First-principles data

Formula; Functional; Remark; Formation energy per atom [eV atom⁻¹]
Si-La-O-N glass (cation ratio Si:La = 57:43, N/(N+O) = 0.12); r²SCAN; a learned potential made the glass; -3.047